Computed values

Calculations on the (010) surface of La2B8O15 (P2/c) with r²SCAN yield a surface energy σ of 1.00 J/m2.

With r²SCAN, we obtain for the (110) surface plane of VAgAl2 (P4/mmm) (3.9 Å film) a surface energy σ of 1.52 J/m2.

Calculations on the (101) surface of Mg2PdZnGe2 (P-4m2) with r²SCAN yield a surface energy σ of 0.95 J/m2.

With PBEsol, we obtain for the (001) surface plane of La2Ru2Al2B (I4/mmm) a surface energy σ of 0.59 J/m2.

With r2SCAN+rVV10, we obtain for the (203) surface plane of In2SnBi (P4mm) a surface energy σ of 0.46 J/m2.

With PBEsol, we obtain for the (110) surface of MoRu2Al (P4/mmm) (8.4 Å film) a surface energy σ of 2.75 J/m2.

Calculations on the (100) surface of Nb7Ru (I4/mmm) (6.9 Å film) with r²SCAN yield a surface energy σ of 2.47 J/m2.

Calculations on the (100) surface plane of TiIrSi (Pnma) with r²SCAN yield a surface energy σ of 2.38 J/m2.

With r²SCAN, we obtain for the (114) surface plane of D023 Pd3Tl a surface energy σ of 1.15 J/m2.

With r²SCAN, we obtain for the (111) surface of CsLaTe4 (P4/nbm) a surface energy σ of 0.32 J/m2.

Calculations on the (100) surface plane of gallium(III) antimonide (I-4m2) (13.6 Å film) with SevenNet-l3i5 (machine-learned potential) yield a surface energy σ of 0.28 J/m2.

Calculations on the (11-20) surface plane of MgSc2Pd4Sn (R-3m) (9.1 Å film) with vdW-DF2 (remark: doubtful: it includes the strain energy of another functional's geometry) yield a surface energy σ of 0.87 J/m2.

With AM05, we obtain for the (001) surface of Nb3CN2 (Immm) (18.8 Å film) (remark: doubtful: it includes the strain energy of another functional's geometry) a surface energy σ of 2.10 J/m2.

Calculations on the (10-1) surface of Tl2Ag2HgZn3As4Se12 (C2) with r²SCAN (remark: may be polar) yield a surface energy σ of 0.40 J/m2.

With r²SCAN, we obtain for the (100) surface plane of Ta6CrRu (I4/mmm) (4.5 Å film) a surface energy σ of 2.82 J/m2.

With r2SCAN+D4, we obtain for the (112) surface plane of tetragonal scheelite bismuth orthovanadate a surface energy σ of 0.67 J/m2.